First-principles data

PtPb2 (Fm-3m, cubic) by DFT (LDA) -> unit cell volume (12 atoms) 298.0 Å³, volume per atom 24.83 Å³